Computed values

Within N12, the calcium aluminum arsenide CaAl2As2 (R-3m) is found to have a volume of the conventional unit cell (hexagonal axes, Z = 3) of 334.8 Å³.

Within MACE-MPA-0 (machine-learned potential), NbYN2O (Pmc2_1) is found to have a volume of the conventional unit cell of 134.7 Å³ and a number of atoms in the cell of 10.

NO2 (P3_1) was studied in r2SCAN+D4, where its volume of the conventional unit cell equals 231.8 Å³ and its number of formula units Z equals 6.

the zirconium aluminum boride ZrAl2B6 (R-3m) was studied in r2SCAN meta-GGA, where its volume of the conventional unit cell (hexagonal axes, 27 atoms) equals 250.8 Å³ and its volume per atom equals 9.290 Å³.